tetragonal In$_2$CuAgSe$_4$ (No. 82), n-type carriers by HSE06+SOC => Seebeck coefficient at 900 K and a carrier concentration of 1e+18 cm⁻³ -332 μV K⁻¹, Seebeck coefficient at 900 K and a carrier concentration of 1e+19 cm⁻³ -164 μV K⁻¹
CdIn2Se4 (I-42m), electrons by HSE06+SOC => Seebeck coefficient at 900 K and a carrier concentration of 1e+18 cm⁻³ -397 μV K⁻¹, Seebeck coefficient at 900 K and a carrier concentration of 1e+19 cm⁻³ -209 μV K⁻¹, Seebeck coefficient at 900 K and a carrier concentration of 1e+20 cm⁻³ -76 μV K⁻¹
monoclinic Pt$_3$Zn$_2$O$_8$ (No. 12), n-type carriers by HSE06+SOC => Seebeck coefficient at 900 K and a carrier concentration of 1e+18 cm⁻³ -752 μV K⁻¹, Seebeck coefficient at 900 K and a carrier concentration of 1e+19 cm⁻³ -554 μV K⁻¹, Seebeck coefficient at 900 K and a carrier concentration of 1e+20 cm⁻³ -356 μV K⁻¹, Seebeck coefficient at 900 K and a carrier concentration of 1e+21 cm⁻³ -164 μV K⁻¹
orthorhombic GaAgTeSe (No. 24), n-type carriers by HSE06+SOC => Seebeck coefficient at 900 K and a carrier concentration of 1e+18 cm⁻³ -367 μV K⁻¹, Seebeck coefficient at 900 K and a carrier concentration of 1e+19 cm⁻³ -184 μV K⁻¹, Seebeck coefficient at 900 K and a carrier concentration of 1e+20 cm⁻³ -73 μV K⁻¹
monoclinic C$_2$H$_6$Ag$_2$N$_{12}$ (No. 15), n-type carriers by HSE06+SOC (remark: The electrons are so heavy that they may hop rather than move in bands, which the calculation assumes) => Seebeck coefficient at 900 K and a carrier concentration of 1e+18 cm⁻³ -772 μV K⁻¹, Seebeck coefficient at 900 K and a carrier concentration of 1e+19 cm⁻³ -578 μV K⁻¹, Seebeck coefficient at 900 K and a carrier concentration of 1e+20 cm⁻³ -378 μV K⁻¹, Seebeck coefficient at 900 K and a carrier concentration of 1e+21 cm⁻³ -171 μV K⁻¹
V3Zn2N (P4132), electrons by r²SCAN+SOC (remark: The undoped crystal's own electrons and holes change the coefficient by 10 μV/K or more up to 10²¹ per cm³ at 300 K, up to 10²¹ at 600 K and up to 10²¹ at 900 K, and the second set's often at heavier doping and lower temperature too. Those values, of which some even have their sign reversed, hang on the overlap, and on giving electrons and holes the same relaxation time. r2SCAN can close a real gap. HSE06 gives these bands no gap) => Seebeck coefficient at 900 K and a carrier concentration of 1e+18 cm⁻³ 1 μV K⁻¹, Seebeck coefficient at 900 K and a carrier concentration of 1e+19 cm⁻³ 1 μV K⁻¹, Seebeck coefficient at 900 K and a carrier concentration of 1e+20 cm⁻³ -1 μV K⁻¹, Seebeck coefficient at 900 K and a carrier concentration of 1e+21 cm⁻³ -13 μV K⁻¹
Mg2ScNbO6 (R3), holes by r²SCAN+SOC => Seebeck coefficient at 900 K and a carrier concentration of 1e+18 cm⁻³ 865 μV K⁻¹, Seebeck coefficient at 900 K and a carrier concentration of 1e+19 cm⁻³ 667 μV K⁻¹, Seebeck coefficient at 900 K and a carrier concentration of 1e+20 cm⁻³ 468 μV K⁻¹, Seebeck coefficient at 900 K and a carrier concentration of 1e+21 cm⁻³ 273 μV K⁻¹
chalcopyrite BeGeP$_2$, n-type carriers by HSE06+SOC => Seebeck coefficient at 900 K and a carrier concentration of 1e+18 cm⁻³ -631 μV K⁻¹, Seebeck coefficient at 900 K and a carrier concentration of 1e+19 cm⁻³ -434 μV K⁻¹, Seebeck coefficient at 900 K and a carrier concentration of 1e+20 cm⁻³ -249 μV K⁻¹, Seebeck coefficient at 900 K and a carrier concentration of 1e+21 cm⁻³ -114 μV K⁻¹